Simulation summary

crystal  symmetry  functional  cell volume (16 atoms) [Å³]  volume per atom [Å³]
Cd2ZnGaSbTe3  Pmn21  r2SCAN+rVV10  500.8  31.30